Task: estimate the PET-OMat-S (machine-learned potential) result for monoclinic InRb<sub>2</sub>Te<sub>2</sub>Tl [Pm].
Answer: unit cell volume 531.6 Å³ and number of formula units Z 2

Q: What does PET-OMAD-S (machine-learned potential) give for rhombohedral CdMgS<sub>2</sub> [R3m]?
A: The unit cell volume (hexagonal axes) is 283.5 Å³ and the number of formula units Z is 3.